| formula | symmetry | system | theory | result | experimental value |
|---|---|---|---|---|---|
| indium gallium phosphide In3GaP4 | P-4m2 | - | PET-OMAD-S (machine-learned potential) | softest optical mode frequency at q = 0 (negative if unstable) 59.77 cm-1; mean linear expansion coefficient α at 300 K 4.937 ×10⁻⁶ K⁻¹; Gruneisen gamma at 300 K 0.653; C_P(T = 300 K) 180.48 J/(mol K); standard entropy at 298.15 K 248.96 J/(mol K) | - |
| RuAl | P63/mmc | - | PET-OMAD-S (machine-learned potential) | standard entropy at 298.15 K 56.66 J/(mol K) | - |
| As3 P1 Sc4 | Pm-3m | - | GGA-PBEsol | mean linear expansion coefficient α at 300 K 10.24 ×10⁻⁶ K⁻¹; Gruneisen gamma at 300 K 1.495; C_P(T = 300 K) 185.60 J/(mol K); standard entropy at 298.15 K 221.36 J/(mol K) | - |
| K4Te3 | R-3m | - | a learned potential, harmonic, at constant volume, on a structure that the potential relaxed and DFT didn't | constant-volume heat capacity C_V at 298 K (MLIP, harmonic approximation) 171.5 J/(mol K) | - |
| K2Nb2Si3O12 | P213 | - | a learned potential, harmonic, on a structure that the potential relaxed and DFT didn't | upper-to-lower edge frequency ratio of the lowest phonon band gap (machine-learning potential, 1 if no gap) 1.05; MLIP zero-point energy E_ZPE 81.4 meV atom⁻¹; vibrational entropy at 298 K from a machine-learning potential 369 J/(mol K) | - |
| AlB2-type yttrium diboride (YB2) | - | - | GGA-PBEsol | standard entropy at 298.15 K 46.20 J/(mol K) | - |
| calcium lutetium silver selenide Ca2LuAgSe4 | Cmmm | element: Ag | r2SCAN+rVV10, harmonic | band-edge frequency ratio f_upper/f_lower of the first phononic bandgap calculated with r2SCAN (1 if no gap exists) 1; zero-point vibrational energy (ZPVE) from the r2SCAN meta-GGA 24.2 meV atom⁻¹; lattice vibrational entropy (r2SCAN, T = 298 K) 328.0 J/(mol K); C_v (r2SCAN, harmonic, T = 298 K) 192.0 J/(mol K); silver phonon band centre ω_av (r2SCAN) 35 cm-1; r2SCAN rms vibrational amplitude of Ag per Cartesian direction at 298 K 0.256 Å | - |
| tetragonal titanium dihydride (TiH2) | - | - | PBEsol, quasi-harmonic to first order, at constant pressure | constant-pressure heat capacity at 300 K calculated with PBEsol 28.8 J/(mol K) | heat capacity = 30.3 J/(mol K) (298.15 K) |